First-principles data

| compound | symmetry | case | functional | size of cubic forces relative to harmonic forces in per cent for classical thermal motion | four-phonon percentage of the total scattering rate of heat-carrying phonons | tunnelling contribution as a percentage of thermal conductivity |
|---|---|---|---|---|---|---|
| ordered CaSe0.5S0.5 | P4/mmm | at a temperature of 600 K | r²SCAN | 22 | 19 | 3 |